First-principles data

[DFT-r2SCAN] Sr2YBiO6 [Pn-3]: electrons per atom (filled shells, Y 4d) = 1.3, band centre from the valence band top (filled shells, Y 4d) = -2.03 eV, electrons per atom (filled shells, Bi 6s) = 0.9, band centre from the valence band top (filled shells, Bi 6s) = -8.04 eV, electrons per atom (filled shells, Bi 6p) = 1.1, band centre from the valence band top (filled shells, Bi 6p) = -3.50 eV
[r²SCAN+rVV10] (NH4)4P4S8·2H2O [Pbam]: electrons per atom (filled shells, N 2p) = 4.2, band centre from the valence band top (filled shells, N 2p) = -8.53 eV, electrons per atom (filled shells, H 1s) = 0.4, band centre from the valence band top (filled shells, H 1s) = -8.53 eV, electrons per atom (filled shells, P 3p) = 2.5, band centre from the valence band top (filled shells, P 3p) = -4.52 eV